Simulation summary

When chalcopyrite lithium indium telluride (wavelength: 470, thickness: 400, diameter: 20, bias: 0.8, gap: HSE06, bands: semilocal) is calculated with HSE06, with r²SCAN's spin-orbit correction, the calculated band gap in the photodiode is 2.04 eV.